First-principles data

| Crystal | Space group | Theory | Remark | Result |
|---|---|---|---|---|
| tetragonal Sn2RuNiNb2 | I-42d, #122 | HSE06+SOC | - | undoped Seebeck coefficient (a, 600 K) -93 μV/K; undoped Seebeck coefficient (a, 900 K) -117 μV/K; undoped Seebeck coefficient (c, 600 K) 22 μV/K; undoped Seebeck coefficient (c, 900 K) -25 μV/K |
| orthorhombic SiTe (silicon monotelluride) | Cmc2_1, #36 | r2SCAN+SOC | The undoped crystal's own electrons and holes change the coefficient by 10 μV/K or more up to 10¹⁸ per cm³ at 600 K and up to 10¹⁹ at 900 K, and the second set's often at heavier doping and lower temperature too. Those values, of which some even have their sign reversed, hang on the gap, and on giving electrons and holes the same relaxation time. r2SCAN usually makes a gap too narrow. HSE06 gives these bands a gap of 0.91 eV | undoped Seebeck coefficient (300 K) -388 μV/K; undoped Seebeck coefficient (600 K) -222 μV/K; undoped Seebeck coefficient (900 K) -156 μV/K |
| rhombohedral Au3AgS2 | R-3m, #166 | r2SCAN+SOC | - | undoped Seebeck coefficient (900 K) -576 μV/K |
| tetragonal Ga3Nb | I4/mmm, #139 | r2SCAN+SOC | The undoped crystal's own electrons and holes change the coefficient by 10 μV/K or more up to 10²¹ per cm³ at 300 K, up to 10²¹ at 600 K and up to 10²¹ at 900 K, and the second set's often at heavier doping and lower temperature too. Those values, of which some even have their sign reversed, hang on the overlap, and on giving electrons and holes the same relaxation time. HSE06 gives these bands no gap | undoped Seebeck coefficient (300 K) -4 μV/K; undoped Seebeck coefficient (600 K) 3 μV/K; undoped Seebeck coefficient (900 K) 7 μV/K |
| Rb3As | P63/mmc | r2SCAN+SOC | The undoped crystal's own electrons and holes change the coefficient by 10 μV/K or more up to 10¹⁹ per cm³ at 300 K, up to 10²⁰ at 600 K and up to 10²¹ at 900 K, and the second set's often at heavier doping and lower temperature too. Those values, of which some even have their sign reversed, hang on the gap, and on giving electrons and holes the same relaxation time. r2SCAN usually makes a gap too narrow. HSE06 gives these bands a gap of 0.39 eV | undoped Seebeck coefficient (a, 300 K) -239 μV/K; undoped Seebeck coefficient (a, 600 K) -146 μV/K; undoped Seebeck coefficient (a, 900 K) -126 μV/K; undoped Seebeck coefficient (c, 300 K) -272 μV/K; undoped Seebeck coefficient (c, 600 K) -148 μV/K; undoped Seebeck coefficient (c, 900 K) -128 μV/K |
| orthorhombic AgYSrTe2S | Cmcm, #63 | HSE06+SOC | - | undoped Seebeck coefficient (900 K) -12 μV/K |
| triclinic FeSi4P4 | P1, #1 | r2SCAN+SOC | The undoped crystal's own electrons and holes change the coefficient by 10 μV/K or more up to 10¹⁸ per cm³ at 900 K, and the second set's often at heavier doping and lower temperature too. Those values hang on the gap, and on giving electrons and holes the same relaxation time. r2SCAN usually makes a gap too narrow. HSE06 gives these bands a gap of 1.76 eV | undoped Seebeck coefficient (best conducting, 600 K) -883 μV/K; undoped Seebeck coefficient (best conducting, 900 K) -604 μV/K; undoped Seebeck coefficient (second, 600 K) -728 μV/K; undoped Seebeck coefficient (second, 900 K) -483 μV/K; undoped Seebeck coefficient (third, 900 K) -60 μV/K |
| matlockite-type lead fluoroiodide | - | r2SCAN+SOC | - | undoped Seebeck coefficient (a, 900 K) -700 μV/K; undoped Seebeck coefficient (c, 900 K) -626 μV/K |
| monoclinic Sn2Zn2AsP3 | C2, #5 | HSE06+SOC | - | undoped Seebeck coefficient (900 K) -389 μV/K |
| half-Heusler PdYSb | F-43m, #216 | r2SCAN+SOC | The undoped crystal's own electrons and holes change the coefficient by 10 μV/K or more up to 10¹⁸ per cm³ at 300 K, up to 10¹⁹ at 600 K and up to 10²⁰ at 900 K, and the second set's often at heavier doping and lower temperature too. Those values hang on the gap, and on giving electrons and holes the same relaxation time. HSE06 gives these bands a gap of 0.34 eV | undoped Seebeck coefficient (300 K) 122 μV/K; undoped Seebeck coefficient (600 K) 43 μV/K; undoped Seebeck coefficient (900 K) 20 μV/K |
| Ge8Se7S | P-1 | HSE06+SOC | - | undoped Seebeck coefficient (best conducting, 900 K) -462 μV/K; undoped Seebeck coefficient (second, 900 K) -401 μV/K; undoped Seebeck coefficient (third, 900 K) -330 μV/K |
| monoclinic Ag3CsS2 | C2/m, #12 | r2SCAN+SOC | The undoped crystal's own electrons and holes change the coefficient by 10 μV/K or more up to 10¹⁸ per cm³ at 600 K and up to 10¹⁹ at 900 K, and the second set's often at heavier doping and lower temperature too. Those values, of which some even have their sign reversed, hang on the gap, and on giving electrons and holes the same relaxation time. r2SCAN usually makes a gap too narrow. HSE06 gives these bands a gap of 1.31 eV | undoped Seebeck coefficient (best conducting, 600 K) -3 μV/K; undoped Seebeck coefficient (best conducting, 900 K) 10 μV/K; undoped Seebeck coefficient (second, 600 K) -596 μV/K; undoped Seebeck coefficient (second, 900 K) -391 μV/K; undoped Seebeck coefficient (third, 600 K) -610 μV/K; undoped Seebeck coefficient (third, 900 K) -433 μV/K |
| orthorhombic InZnF3 | Cmcm, #63 | HSE06+SOC | - | undoped Seebeck coefficient (a, 600 K) 9 μV/K; undoped Seebeck coefficient (a, 900 K) -13 μV/K; undoped Seebeck coefficient (b, 600 K) 30 μV/K; undoped Seebeck coefficient (b, 900 K) 31 μV/K; undoped Seebeck coefficient (c, 600 K) -27 μV/K; undoped Seebeck coefficient (c, 900 K) -20 μV/K |
| tetragonal ZnNdAsO | P4/nmm, #129 | r2SCAN+SOC | The undoped crystal's own electrons and holes change the coefficient by 10 μV/K or more up to 10¹⁸ per cm³ at 900 K, and the second set's often at heavier doping and lower temperature too. Those values hang on the gap, and on giving electrons and holes the same relaxation time. r2SCAN usually makes a gap too narrow. In the DFT code and without spin-orbit coupling, HSE06 gives these bands a gap of 1.61 eV | undoped Seebeck coefficient (600 K) -318 μV/K; undoped Seebeck coefficient (900 K) -202 μV/K |
| alpha-mercurous molybdate | - | r2SCAN+SOC | - | undoped Seebeck coefficient (900 K) -143 μV/K |
| Sb4Te3Se3 | Cm | HSE06+SOC | - | undoped Seebeck coefficient (third, 300 K) 59 μV/K; undoped Seebeck coefficient (third, 600 K) 110 μV/K; undoped Seebeck coefficient (third, 900 K) 173 μV/K |
| trigonal MoAl2Sr3O9 | P-3m1, #164 | r2SCAN+SOC | - | undoped Seebeck coefficient (a, 900 K) 69 μV/K; undoped Seebeck coefficient (c, 900 K) -232 μV/K |
| BaZnBi2 | I4/mmm | HSE06+SOC | - | undoped Seebeck coefficient (300 K) 38 μV/K; undoped Seebeck coefficient (600 K) 17 μV/K; undoped Seebeck coefficient (900 K) -5 μV/K |
| monoclinic Sn4Sr4O11 | Pm, #6 | HSE06+SOC | - | undoped Seebeck coefficient (600 K) -317 μV/K; undoped Seebeck coefficient (900 K) -233 μV/K |
| skippenite (Bi2TeSe2) | R-3m, #166 | HSE06+SOC | - | undoped Seebeck coefficient (300 K) -203 μV/K; undoped Seebeck coefficient (600 K) -98 μV/K |
| orthorhombic HgAg2GeTe2Se2 | Fmm2, #42 | r2SCAN+SOC | The undoped crystal's own electrons and holes change the coefficient by 10 μV/K or more up to 10¹⁹ per cm³ at 300 K, up to 10²⁰ at 600 K and up to 10²⁰ at 900 K, and the second set's often at heavier doping and lower temperature too. Those values, of which some even have their sign reversed, hang on the overlap, and on giving electrons and holes the same relaxation time. r2SCAN can close a real gap. HSE06 gives these bands a gap of 0.20 eV | undoped Seebeck coefficient (300 K) -41 μV/K; undoped Seebeck coefficient (600 K) -44 μV/K; undoped Seebeck coefficient (900 K) -49 μV/K |
| CsLaZnTe3 | Cmcm | r2SCAN+SOC | - | undoped Seebeck coefficient (a, 900 K) -296 μV/K; undoped Seebeck coefficient (b, 900 K) 553 μV/K; undoped Seebeck coefficient (c, 900 K) -569 μV/K |
| monoclinic CdCu2GeTe2S2 | C2, #5 | HSE06+SOC | - | undoped Seebeck coefficient (600 K) -470 μV/K; undoped Seebeck coefficient (900 K) -313 μV/K |
| orthorhombic InCuSeS | I2_12_12_1, #24 | r2SCAN+SOC | The undoped crystal's own electrons and holes change the coefficient by 10 μV/K or more up to 10¹⁸ per cm³ at 300 K, up to 10¹⁹ at 600 K and up to 10²⁰ at 900 K, and the second set's often at heavier doping and lower temperature too. Those values, of which some even have their sign reversed, hang on the gap, and on giving electrons and holes the same relaxation time. r2SCAN usually makes a gap too narrow. HSE06 gives these bands a gap of 0.97 eV | undoped Seebeck coefficient (c, 300 K) -254 μV/K; undoped Seebeck coefficient (c, 600 K) -125 μV/K; undoped Seebeck coefficient (c, 900 K) -89 μV/K |